Simulation summary

Formula	Method	Remark	Result
I41/a SrZnF4(001) on I-42d ZnGeP2(100)	r2SCAN+rVV10	-	work of interfacial separation 0.64 J/m²; shortest nearest-neighbor distance across the interface 2.03 Å; interface dipole -1.37 eV
cubic InAs(100)/cubic Ge(100)	r2SCAN+rVV10	-	work of interfacial separation 1.56 J/m²; shortest nearest-neighbor distance across the interface 2.44 Å; interface dipole 0.462 eV
cubic VN(100)/antifluorite Mg$_2$Si(110)	r2SCAN+rVV10	this method failed a lab check: work of separation	work of interfacial separation 1.11 J/m²
orthorhombic TiSi(110)/chalcopyrite AgAlTe$_2$(110)	r2SCAN+rVV10	this method failed a lab check: work of separation	work of interfacial separation 1.09 J/m²
rhombohedral Ni$_3$C(01$\bar{1}$2)/orthorhombic AlGaN$_2$(010) [wurtzite (10-10)]	r2SCAN+rVV10	this method failed a lab check: work of separation	work of interfacial separation 2.65 J/m²
orthorhombic Co$_2$Si(101)/α-Zn$_2$SiO$_4$(21$\bar{3}$1)	r2SCAN+rVV10	this method failed a lab check: work of separation	work of interfacial separation 1.82 J/m²
AlB2-type ThNi$_2$(10$\bar{1}$0)/cubic SrTiO$_3$(100)	r2SCAN+rVV10	this method failed a lab check: work of separation	work of interfacial separation 3.24 J/m²
fcc Au(111)/rhombohedral GeTe(11$\bar{2}$0)	r2SCAN+rVV10	this method failed a lab check: work of separation	work of interfacial separation 1.10 J/m²